Computed values

crystal & space group & functional & calculated band gap [eV] \\
\hline
Ba2PdCl6 & P21/c & r²SCAN+rVV10 & 1.95 \\
ZnBeS2 & P41212 & HSE06 & 4.59 \\